DFT results

formula  space group  method  remark  result
Mn6MoReN8  F-43m  r2SCAN  -  volume of the unit cell (Z = 4) 775.0 Å³; volume per atom 12.11 Å³
orthorhombic AlBN$_4$Y$_2$  Pmm2  PET-OMAD-S (machine-learned potential)  -  unit cell volume (8 atoms) 98.23 Å³
orthorhombic HfN$_4$Ti$_2$Zr  Pmmm  PBEsol  -  volume of the conventional unit cell 84.63 Å³; number of formula units Z 1
zinc-blende cadmium(II) telluride  F$\bar{4}$3m  CHGNet 0.3.0+D3(BJ) (machine-learned potential)  -  cell volume V 277.3 Å³; number of formula units Z 4
γ-cuprous iodide  F$\bar{4}$3m  PET-OMAD-S+D3(BJ) (machine-learned potential)  -  volume of the conventional unit cell (Z = 4) 203.0 Å³
hexagonal AsCsZn  P$\bar{6}$m2  LDA  -  cell volume V (Z = 1) 86.16 Å³
cubic CoO$_6$Pb$_2$Sb  Fm$\bar{3}$m  PBEsol  doubtful: the cells may be in different spin or electronic states, so their differences needn't come from the stated change  conventional cell volume 496.2 Å³; number of atoms in the cell 40
alpha-caustic soda  Cmcm  PBE  -  cell volume (Z = 4) 134.8 Å³